ZnSrO₂ (Pnma, no. 62) was studied in r2SCAN, where its mean static permittivity equals 13.0, its mean polar phonon equals 58 meV and its mean phonon equals 34 meV.